First-principles data

glassy Si$_{0.3}$B$_{0.15}$N$_{0.4}$H$_{0.15}$ (2.541 g/cc) / r²SCAN+rVV10 (remark: a learned potential made the glass) / elastic modulus: 180 GPa / mean bond length ⟨d⟩: 1.719 Å / formation energy: -0.716 eV per atom / pressure P: 1.1 GPa
glassy Si$_{0.88}$C$_{0.07}$H$_{0.05}$ (2.430 g/cc) / r²SCAN+rVV10 (remark: a learned potential made the glass) / elastic modulus: 128 GPa / mean bond length ⟨d⟩: 2.281 Å / formation energy: 0.260 eV per atom / pressure P: 2.7 GPa